Computed values

r2SCAN run on ZnCrSe2 (space group No. 122) finished: unit cell volume (Z = 4) = 376.3 Å³, volume per atom = 23.52 Å³
PET-OMat-S+D3(BJ) (machine-learned potential) run on O (space group P41212) finished: cell volume = 158.7 Å³, number of atoms in the cell = 8
vdW-DF3-opt2 run on barium copper sulfur fluoride (BaCuSF) (space group No. 129) finished: unit cell volume = 149.6 Å³, number of formula units Z = 2
HSE06+D3 run on Sn4GeTe4Se (space group No. 160) finished: volume of the conventional unit cell (hexagonal axes) = 865.5 Å³, number of atoms in the cell = 30
HSE03 run on Cu3Au3Ga2 (space group No. 69) (remark: doubtful: it relaxed to a cell whose proportions differ from the given one's by over 8%) finished: volume of the conventional unit cell = 481.8 Å³, number of formula units Z = 4
r2SCAN+D3(BJ) run on InGaAlP3 (space group No. 9) finished: cell volume (Z = 4) = 521.7 Å³
PET-OMAD-S (machine-learned potential) run on Zr4Ag (space group C2/m) finished: conventional cell volume (Z = 2) = 211.2 Å³, volume per atom = 21.12 Å³
r2SCAN run on Mg2Ni8ZnAu (space group No. 115) finished: unit-cell volume = 148.9 Å³, number of formula units Z = 1, volume per atom = 12.40 Å³